Computed values

Ba3GeSe4 (Pmn21) / hybrid DFT (HSE06) / calculated smallest direct gap 2.69 eV / calculated band gap including spin-orbit coupling 2.67 eV